Calculated properties

Q: What does r2SCAN give for Ba2Au5Ga (I4mm)?
A: The mean net atomic charge of Ba from Bader analysis is 1.39 e, the mean net atomic charge of Au from Bader analysis is -0.68 e and the mean net atomic charge of Ga from Bader analysis is 0.62 e.

Q: What does r²SCAN+rVV10 give for (NO2)RuF6 (Cmmm)?
A: The volume is 12.4 Å³/atom.

Q: What does r2SCAN give for GaAlB2As4 (Amm2)?
A: The lowest zone-center optical phonon frequency (negative if imaginary) is 82.52 cm⁻¹.

Q: What does r2SCAN give for Ti20Ga7Sn8 (Pmma)?
A: The volume is 17.6 Å³/atom.

Task: estimate the PBEsol result for the (100) surface of MoRu4Al3 (I4/mmm) (4.2 Å film).
Answer: vacuum work function 4.85 eV

Task: estimate the PBEsol result for Cs2PbF6 (P-3m1) (at 4.5 GPa).
Answer: lowest zone-center optical phonon frequency (negative if imaginary) 78.20 cm⁻¹, average high-frequency dielectric constant 2.723, static refractive index n(0) averaged over directions 1.650 and optical anisotropy Δn (ne − no) -0.025

Task: estimate the r2SCAN result for La2PtGa2 (C2/m).
Answer: C44 26.3 GPa, C55 31.8 GPa, C66 16.3 GPa, C15 7.1 GPa, C25 6.7 GPa and C35 8.8 GPa

Task: estimate the r2SCAN result for Ag6InBi (Pmm2).
Answer: Ag-4d N(EF) per eV per Ag atom 0.048, In-5s N(EF) per eV per In atom 0.083, In-5p N(EF) per eV per In atom 0.57, Bi-6s N(EF) per eV per Bi atom 0.026 and Bi-6p N(EF) per eV per Bi atom 0.56

Task: estimate the r²SCAN+rVV10 result for Na3TiV2Te6 (C2/m).
Answer: formation energy per atom -0.85 eV atom⁻¹

Task: estimate the vdW-DF-C09 result for LaH2I (R-3m) (+4.5% shear strain between [11-20] and [1-100]).
Answer: lowest zone-center optical phonon frequency (negative if imaginary) 36.03 cm⁻¹

Task: estimate the r2SCAN result for the interchange of one Ag atom and one Zn atom in silver zinc phosphate (AgZnPO4) (P2_1/c) (charge: 0).
Answer: antisite pair formation energy (nearby sites) 1.33 eV

Task: estimate the PBEsol+DMFT result for Fe5PtPdNi (Imma).
Answer: largest lasting magnetic moment of any d shell in the paramagnetic regime 2.244 μB and largest instantaneous d-shell moment m_inst 2.608 μB

Q: What does r²SCAN with hybrid band edges give for TaO2.14N0.24 in contact with InAs (remark: a learned potential made the glass; this method failed its lab check)?
A: The conduction band offset (TaO2.14N0.24 relative to InAs) is 2.483 eV and the valence band offset (hole barrier) is 2.064 eV.

Task: estimate the r²SCAN+rVV10 result for Mg2Al2Se5 (P-3m1) (at 300 K).
Answer: phonon frequency below which 50% of the heat is carried 63 cm⁻¹ and phonon frequency below which 90% of the heat is carried 118 cm⁻¹

Q: What does HSE06 give for BiSc2IrO8 (Cmmm)?
A: The computed bandgap is 2.11 eV.

Task: estimate the r2SCAN result for Y2ScInC (P4/mmm).
Answer: volume 22.1 Å³/atom

Q: What does r²SCAN+rVV10 give for BaAgAuTe2 (Cmme)?
A: The mean net atomic charge of Ag from Bader analysis is 0.23 e, the mean net atomic charge of Ba from Bader analysis is 1.40 e, the mean net atomic charge of Au from Bader analysis is -0.24 e and the mean net atomic charge of Te from Bader analysis is -0.70 e.

Q: What does r²SCANh give for MgAg2Te2 (P-3m1)?
A: The volume is 25.1 Å³/atom.

Task: estimate the r2SCAN result for Sr2Zn4AlSi3 (P-4m2).
Answer: bulk modulus B0 70 GPa

Q: What does r²SCAN+rVV10 give for thulium oxyiodide (TmOI) (P4/nmm)?
A: The average on-site harmonic force constant for thulium is 220 N/m, the average on-site harmonic force constant for oxygen is 209 N/m and the average on-site harmonic force constant for iodine is 57 N/m.

Task: estimate the r2SCAN result for Sc3Hf4Zr (Pmm2).
Answer: density of states at the Fermi energy including spin-orbit interaction 0.86 per eV per atom and cohesion energy calculated with SO coupling 5.17 eV atom⁻¹

Task: estimate the r²SCAN+U result for Cu3MgCr4O12 (Im-3).
Answer: main component Vzz of the EFG tensor at Cu -10.8 ×10²¹ V/m², quadrupole asymmetry parameter for copper 0.26, magnitude of the Cu quadrupole coupling constant 57.6 MHz, maximum copper nuclear quadrupole resonance (NQR) frequency 29.1 MHz, main component Vzz of the EFG tensor at Mg 0.00 ×10²¹ V/m² and main component Vzz of the EFG tensor at Cr 0.00 ×10²¹ V/m²

Task: estimate the r2SCAN result for Ba2BN2F (Pnma) (at 300 K).
Answer: CV per unit volume 1.70 MJ/(m³ K)

Q: What does r2SCAN give for Nb2RuAu (I4/mmm)?
A: The ratio of absorption cross-section to particle volume for a small sphere suspended in water at wavelengths of 400 to 700 nm is 11 μm²/μm³ and the ratio of absorption cross-section to particle volume for a small sphere suspended in water at wavelengths of 700 to 1350 nm is 3.7 μm²/μm³.